First-principles data

With DFT (r2SCAN), we obtain for B substituting for Si at the NiSi₂(001)/Si(001) interface (1.69·10¹⁴ at./cm²) (remark: a nearly equal site gives another shift; an idealized interface; this method failed its lab check) a ΔE vs. main interface site (Si site, Si interior) of 0.62 eV, a relative energy (Si site in the 7th atomic layer of Si vs. main interface site) of 0.44 eV, an energy difference ΔE (substitutional site in the 3rd Si atomic plane minus main interfacial site) of 0.07 eV, an energy at the substitutional site in the second Si atomic layer relative to the main interface site of 0.00 eV, an energy on the substitutional site in the first atomic layer of Si relative to the main interface site of 0.28 eV and an energy at the Si site in bulk NiSi₂ relative to the main interface site of 1.03 eV.
With DFT (r2SCAN), we obtain for TiC(111)/4H-SiC(000-1) contact with interfacial O_C substitution (3.05·10¹⁴ at./cm²) (remark: a lone dopant may differ; an idealized interface; this method failed its lab check on Si and Ge) a substitutional site energy on the C site in the interior of 4H-SiC, relative to the main interface site of 3.02 eV, an energy of the impurity substituting for C in the fifth atomic layer of 4H-SiC, relative to the main interface site of 3.03 eV, an E(C site, 3rd atomic layer of 4H-SiC) − E(main interface site) of 3.21 eV, an energy of the impurity substituting for C in the first atomic layer of 4H-SiC, relative to the main interface site of 2.49 eV, a relative energy (C site in the 2nd atomic layer of TiC vs. main interface site) of 0.00 eV and an energy at the C site in bulk TiC relative to the main interface site of -1.10 eV.
Calculations on interfacial Sn occupying an Ge-or-Si site in the Ti₅Si₃(0001)/Si₀.₅Ge₀.₅(111) contact (1.88·10¹⁴ at./cm²) with DFT (r2SCAN) (remark: another sort of site lies lower; the contact is strongly strained; an idealized interface; this method failed its lab check) yield an energy at the Ge site in bulk Si₀.₅Ge₀.₅ relative to the main interface site of 0.71 eV, an energy at the Si site in bulk Si₀.₅Ge₀.₅ relative to the main interface site of 0.70 eV, a relative energy (Si-site substitution in the 6th Si₀.₅Ge₀.₅ atomic layer vs. main interfacial site) of 0.65 eV, an E(Si site, Si₀.₅Ge₀.₅ atomic layer 3) − E(main interface site) of 0.46 eV, a relative energy (Si site in the 2nd atomic layer of Si₀.₅Ge₀.₅ vs. main interface site) of 0.00 eV and a relative energy (Ge site in the 2nd atomic layer of Si₀.₅Ge₀.₅ vs. main interface site) of 0.25 eV.
With DFT (r2SCAN), we obtain for the In₀.₅Al₀.₅As/In₀.₅Ga₀.₅As(001) heterojunction with an interfacial H interstitial (1.44·10¹⁴ at./cm²) a relative energy of an interstitial in the bulk of In₀.₅Ga₀.₅As (main interface site as zero) of -0.03 eV, an E_rel of the interface interstitial vs. the main interface site of 0.00 eV and a relative energy of an interstitial in the bulk of In₀.₅Al₀.₅As (main interface site as zero) of 0.23 eV.